First-principles data

Crystal, Space group, Functional, Result
Co2O2(SO4)·3H2O, Cc, HSE06, cell volume (144 atoms) 1224 Å³; volume per atom 8.500 Å³
zirconium tantalum gallium boride Zr2Ta2GaB6, "R-3m, #166", r2SCAN, cell volume (hexagonal axes) 371.6 Å³; number of formula units Z 3; volume per atom 11.26 Å³
cobalt indium antimonide Co2InSb, "C2/m, #12", PBEsol, cell volume 255.1 Å³; number of atoms in the cell 16
La4Al3FeO12, Im-3m, SevenNet-0 (machine-learned potential), cell volume 455.4 Å³; number of atoms in the cell 40
calcium rhodium oxide Ca2RhO4, "I4/mmm, #139", LAK, cell volume (14 atoms) 180.0 Å³; volume per atom 12.86 Å³
cobalt gold phosphide Co6AuP4, "P-6m2, #187", r2SCAN, cell volume 123.4 Å³; number of atoms in the cell 11
niobium monophosphide, "I4_1md, #109", PBE, cell volume (Z = 4) 128.6 Å³
magnesium cadmium oxide MgCd2O3, "Cmc2_1, #36", r2SCAN, cell volume (Z = 4) 349.0 Å³
ScSbTe, "P4/nmm, #129", r2SCAN, cell volume 153.6 Å³; number of formula units Z 2
ZrRuAl intermetallic, "Cmcm, #63", HISS, cell volume (Z = 4) 202.4 Å³
barite-type strontium sulphate, -, revTPSS, cell volume (Z = 4) 311.8 Å³; volume per atom 12.99 Å³
Ba4HfSnTi2O12, "Amm2, #38", MACE-MPA-0 (machine-learned potential), cell volume (Z = 2) 563.0 Å³